Simulation summary

hexagonal MoSeTe [P6_3mc], sheet, 3 layers by PET-OMat-S+D3(BJ) (machine-learned potential) → cleavage energy E_cl 0.61 J m-2
rhombohedral ScSbSe2Te [R3m], sheet, 1 layer by PBE+D3(BJ) → cleavage energy E_cl 0.49 J m-2
2H-NbS2, sheet, 2 layers by PBE+D3(BJ) → cleavage energy E_cl 0.55 J m-2
rhombohedral BiSbSeTe2 [R3m], sheet, 3 layers by LDA → cleavage energy E_cl 0.38 J m-2
monoclinic BiSb5Te9 [Cm], sheet, 2 layers by PET-MAD-S 1.6+D3(BJ) (machine-learned potential) → cleavage energy E_cl 0.35 J m-2
monoclinic HfSnS2Se2 [Pm], sheet, 1 layer by PBE+D3(BJ) → cleavage energy E_cl 0.35 J m-2
Sb2Se2Te [R3m], sheet, 2 layers by SevenNet-l3i5+D3(BJ) (machine-learned potential) → cleavage energy E_cl 0.46 J m-2
1T-PtSe2, sheet, 2 layers by PBE (remark: doubtful: it includes the strain energy of another functional's geometry) → cleavage energy E_cl -0.12 J m-2